Calculated properties

At the r²SCAN+rVV10 level, MnPS3 (space group C2/m) shows a unit cell volume (Z = 4) of 408.6 Å³ and a volume per atom of 20.43 Å³.

According to PBE, orthorhombic Pb₂Si (space group Imm2, No. 44) has a unit cell volume of 419.3 Å³ and a number of formula units Z of 4.

At the HSEsol level, cubic Cs₂InSbCl₆ (space group Fm3̄m, No. 225) shows a unit cell volume of 1370 Å³, a number of formula units Z of 4 and a volume per atom of 34.26 Å³.

At the r2SCAN level, cubic CaBi₃ (space group Pm3̄m, No. 221) shows a unit cell volume (4 atoms) of 122.8 Å³ and a volume per atom of 30.71 Å³.

At the r2SCAN level, tetragonal LaCoPdSi₂ (space group I4̄m2, No. 119) shows a unit cell volume (10 atoms) of 174.3 Å³.

At the r2SCAN level, tetragonal KSnO₃ (space group P4mm, No. 99) shows a unit cell volume (Z = 1) of 82.41 Å³ and a volume per atom of 16.48 Å³.

At the r2SCAN level, cubic Ba₃BiO (space group Pm3̄m, No. 221) shows a unit cell volume (Z = 1) of 161.7 Å³.

According to r2SCAN, monoclinic AgCu (space group P2₁/m, No. 11) has a unit cell volume (Z = 4) of 115.6 Å³.